DFT results

PrHf2F11 (space group Ibam)
functional: r2SCAN
remark: without LO-TO splitting
highest optical phonon frequency at Γ: 663 cm-1